First-principles data

| Crystal | Symmetry | Theory | Remark | Result |
|---|---|---|---|---|
| orthorhombic Ag₂MnGeS₄ | Pna2₁ | r²SCAN | - | cell volume V (32 atoms) 707.8 Å³; volume per atom 22.12 Å³ |
| cubic BaTiO₃ | Pm3̄m | r²SCAN | - | volume of the conventional unit cell 63.88 Å³; number of atoms in the cell 5 |
| TaMo7 | P4/mmm | r²SCAN | - | unit cell volume (Z = 1) 127.1 Å³ |
| orthorhombic TiTa₂NbO₈ | Pmmm | PET-OMat-S (machine-learned potential) | - | unit-cell volume (12 atoms) 142.2 Å³ |
| Mg8Al11Sn8As27 | I-4 | r²SCAN+rVV10 | - | volume of the unit cell 2738 Å³; number of atoms in the cell 108 |
| TiRuSi | I4mm | optB88-vdW | - | unit cell volume 85.33 Å³; number of formula units Z 2 |
| cubic Li₄ICl₃ | Pm3̄m | PET-OMAD-S (machine-learned potential) | - | conventional cell volume 152.7 Å³; number of atoms in the cell 8 |
| trigonal Ga₂NAs | P3m1 | HISS | - | unit cell volume (Z = 2) 130.4 Å³ |
| CsFeCrTe3 | Cmcm | r²SCAN+rVV10 | - | unit-cell volume (24 atoms) 752.2 Å³ |
| monoclinic Co₃PdTe₈ | C2/m | r²SCAN+rVV10 | - | volume of the unit cell 555.6 Å³; number of formula units Z 2 |
| tetragonal Hg₄S₃Te | P4̄m2 | PBEsol+D3 | - | conventional cell volume 214.7 Å³; number of formula units Z 1 |
| monoclinic AlBP₂ | Cm | PET-OMAD-S (machine-learned potential) | - | conventional cell volume 372.9 Å³; number of atoms in the cell 24 |
| trigonal HfZrCo₄ | P3̄m1 | HSE | doubtful: the cell isn't fully relaxed | conventional cell volume 173.9 Å³; number of formula units Z 2; volume per atom 14.49 Å³ |
| tetragonal Mg₂CdZnSe₄ | I4̄2m | DFT-LDA | - | volume of the unit cell 404.3 Å³; number of atoms in the cell 16 |
| ZrCuSn | Pnma | r²SCAN | - | unit cell volume (12 atoms) 223.7 Å³ |
| Mn6Fe3Se10 | C222 | r²SCAN | - | unit cell volume 935.9 Å³; number of atoms in the cell 38; volume per atom 24.63 Å³ |